Simulation summary

r2SCAN+rVV10 run on AlOs [#221] finished: unit cell volume (2 atoms) = 26.76 Å³
DFT (PBEsol) run on AlSnV4 [#97] finished: conventional cell volume (12 atoms) = 183.9 Å³
DFT (r2SCAN) run on AsHfPd [#189] finished: volume of the unit cell (9 atoms) = 152.8 Å³
DFT (PBEsol) run on F5GaMg [#2] finished: unit cell volume (Z = 1) = 87.49 Å³
DFT (PBEsol) run on InPt2SbTi2 [#122] finished: cell volume (Z = 4) = 467.0 Å³
DFT (r2SCAN) run on Li2O [#224] finished: cell volume V (Z = 2) = 71.27 Å³
DFT (r2SCAN) run on SrNiSe2 [Cmcm] finished: unit cell volume = 392.2 Å³, number of atoms in the cell = 16
DFT (r2SCAN) run on Ti12Rh8Au5 [I4/mmm] finished: unit-cell volume = 780.5 Å³, number of atoms in the cell = 50, volume per atom = 15.61 Å³
r2SCAN+rVV10 run on O7Sr2Ta2 [#63] finished: unit-cell volume (44 atoms) = 610.3 Å³
MACE-MPA-0 (machine-learned potential) run on AlAs2Li3Mo2O14 [#2] finished: volume of the unit cell (22 atoms) = 258.9 Å³
r2SCAN+rVV10 run on BN2SbSr3 [#19] finished: cell volume V = 660.0 Å³, number of formula units Z = 4
r2SCAN+rVV10 run on Ti6CoCu [I4/mmm] finished: unit cell volume (16 atoms) = 241.8 Å³, volume per atom = 15.11 Å³
DFT (PBEsol) run on Ir2LaNb2 [#69] finished: cell volume (20 atoms) = 414.6 Å³, volume per atom = 20.73 Å³
DFT (r2SCAN) run on F6MoNa2 [#162] (remark: doubtful) finished: unit-cell volume (9 atoms) = 119.0 Å³
DFT (r2SCAN) run on Mg4TiTa3N8 [R-3m] finished: unit cell volume (hexagonal axes, 48 atoms) = 491.5 Å³, volume per atom = 10.24 Å³
DFT (r2SCAN) run on AsSbSe [#129] finished: unit cell volume (Z = 2) = 138.4 Å³